formula & space group & method & remark & result \\
\hline
HfRaN2 & #122 & r2SCAN & - & total magnetic moment 0.00 μB per formula unit \\
BaGd3YSi3O13 & P63 & r2SCAN & the magnetic order is undecided & net moment per formula unit 0.00 μB \\